Computed values

Crystal	Space group	Theory	Remark	Result
hcp Sc	P63/mmc	PET-OMAD-S (machine-learned potential)	-	cell volume (2 atoms) 47.26 Å³; volume per atom 23.63 Å³
MgCo3Mn6O16	P3m1	HSE	not the ground state	cell volume 264.4 Å³; number of atoms in the cell 26
BaAl2HfO6	P2_1/m	GGA-PBEsol	-	cell volume (Z = 2) 273.7 Å³
GaN (gallium(III) nitride)	-	TPSS	-	cell volume 46.39 Å³; number of atoms in the cell 4
PrCo4B	P6/mmm	r²SCAN	-	cell volume 154.9 Å³; number of formula units Z 2
Mg4Se3	P-43m	r²SCAN	-	cell volume 186.8 Å³; number of atoms in the cell 7
CdHgZnSe3	P3m1	DFT-LDA	-	cell volume (6 atoms) 153.0 Å³
Al (aluminum)	P6/mmm	EAM (force field)	-	cell volume (3 atoms) 53.59 Å³; volume per atom 17.86 Å³
LaPt2Zn2	P4/mmm	GGA-PBEsol	-	cell volume (Z = 1) 95.69 Å³; volume per atom 19.14 Å³
Ta2Ti3CN4	P3m1	AM05	-	cell volume (Z = 1) 101.8 Å³
InB3P4	R3m	PET-OMAD-S (machine-learned potential)	-	cell volume (hexagonal axes, 24 atoms) 344.8 Å³; volume per atom 14.37 Å³
Li2TiF6	P-31m	r2SCAN+rVV10	-	cell volume 88.92 Å³; number of atoms in the cell 9; volume per atom 9.880 Å³
HfNbCSi	P4/mmm	PET-OMat-S (machine-learned potential)	-	cell volume 60.45 Å³; number of formula units Z 1
NiAs-type IrSn	P63/mmc	DFT-LDA	-	cell volume 76.12 Å³; number of atoms in the cell 4; volume per atom 19.03 Å³
UIr2AlSi	P4/nmm	r²SCAN	-	cell volume (10 atoms) 172.3 Å³; volume per atom 17.23 Å³
PtAuSn8	C222	r²SCAN	-	cell volume 495.0 Å³; number of formula units Z 2
Hf3N2O3	Cmc2_1	MACE-MPA-0 (machine-learned potential)	-	cell volume 454.3 Å³; number of atoms in the cell 32
MgIn2SnAs4	Fmm2	PET-MAD-S 1.6 (machine-learned potential)	-	cell volume (32 atoms) 900.0 Å³
3C-SiC	F-43m	GFN1-xTB (tight binding)	-	cell volume (Z = 4) 90.17 Å³
AlInN2	P3m1	r²SCAN	-	cell volume 51.74 Å³; number of formula units Z 1
Zr3Si3N8	C2	MACE-MPA-0 (machine-learned potential)	-	cell volume 340.7 Å³; number of atoms in the cell 28; volume per atom 12.17 Å³
HfSe2 (hafnium diselenide)	Pca2_1	r²SCAN	-	cell volume (12 atoms) 273.3 Å³; volume per atom 22.77 Å³
FeGa3 (iron trigallide)	P4_2/mnm	PET-OMat-S (machine-learned potential)	-	cell volume (Z = 4) 257.1 Å³
K3IBr2	P-3m1	r2SCAN+rVV10	-	cell volume (Z = 1) 225.0 Å³